With DFT-r2SCAN, we obtain for U2Mo (space group Fmmm) a states at Fermi level with spin-orbit coupling of 1.60 per eV per atom.
Calculations on CaMgLa2 (space group P4/mmm) with DFT-HSE06 yield a calculated band gap of 0.00 eV.
Calculations on LaMgSi (space group C2/m) with DFT-r2SCAN yield a calculated band gap of 0.00 eV.
With r2SCAN with HSE06 band edges, we obtain for Sn on Cu's site in Cu2BeSnSe4 (space group I-4) (site 2c at 0 0.5 0.25, in the growth that favours it most) (remark: further charges may be stable) a formation energy with Fermi level in mid gap of 2.02 eV.